* Gd3CI3 (001) [#11], terminated by 2 I, with Gd beneath, from the bulk band edges: HSE06 surface ionization potential (IP) 3.27 eV
* Cs3Cr2Br9 [P63/mmc], (0001) surface, ending in Cs over 3 Br, from the bulk band edges: r²SCAN+U+rVV10 surface ionization potential (IP) 6.36 eV